* MnRu2O6 (P42/mnm): r2SCAN+U unit cell volume 185.6 Å³, number of formula units Z 2
* NaNi3O6 (Cmcm): r2SCAN+U unit cell volume 461.2 Å³, number of formula units Z 4
* Ba4PbTi5O15 (P4/mmm): MACE-MPA-0 (machine-learned potential) unit cell volume (25 atoms) 325.0 Å³
* Co7In (Fm-3m): r²SCAN unit cell volume (32 atoms) 386.8 Å³